DFT results

When ilmenite NiTiO3 (R-3) is calculated with rigid-ion Morse (force field), the unit cell volume (hexagonal axes, Z = 6) is 311.8 Å³.
When SnPbSi2Ge4 (I-4) is calculated with DFT (PBE), the unit cell volume is 418.9 Å³, the number of formula units Z is 2 and the volume per atom is 26.18 Å³.
When Ga3Al2As5 (Cm) is calculated with GFN1-xTB (tight binding), the unit cell volume is 461.2 Å³ and the number of formula units Z is 2.
When Hf3TiO8 (I-42m) is calculated with rVV10+U, the unit cell volume (24 atoms) is 271.3 Å³ and the volume per atom is 11.30 Å³.
When delafossite AgAlO2 (R-3m) is calculated with DFT (r2SCAN), the unit cell volume (hexagonal axes) is 132.1 Å³, the number of formula units Z is 3 and the volume per atom is 11.01 Å³.
We ran r²SCAN+rVV10 on K3Sb (P63/mmc) and found that its unit cell volume is 336.1 Å³ and its number of formula units Z is 2.
When Ba4GeTeIBr (P2/m) is calculated with DFT (r2SCAN), the unit cell volume (Z = 1) is 343.4 Å³.
We ran DFT (r2SCAN) on V12NiGa3 (Pmmm) and found that its unit cell volume is 212.6 Å³ and its number of atoms in the cell is 16.
When TaNb2Mn (Immm) is calculated with hybrid DFT (HSE06), the unit cell volume (8 atoms) is 128.7 Å³.
When W4P (P-4m2) is calculated with DFT (r2SCAN), the unit cell volume is 307.0 Å³ and the number of formula units Z is 4.
When BaInGaO4 (Imma) is calculated with DFT (PBEsol), the unit cell volume (28 atoms) is 407.9 Å³.
We ran optB88-vdW on B2 CaPd and found that its unit cell volume (Z = 1) is 43.38 Å³ and its volume per atom is 21.69 Å³.
We ran PET-OMat-S (machine-learned potential) on SrGeSSe (P4/mmm) and found that its unit cell volume (Z = 1) is 104.8 Å³.
We ran vdW-DF2 on Y5In (P4/mmm) and found that its unit cell volume is 192.3 Å³ and its number of atoms in the cell is 6.
When MgY2O4 (Cmce) is calculated with DFT (r2SCAN), the unit cell volume is 341.5 Å³ and the number of atoms in the cell is 28.
When Al5PAsSb3 (R3m) is calculated with hybrid DFT (HSE06), the unit cell volume (hexagonal axes) is 784.4 Å³ and the number of atoms in the cell is 30.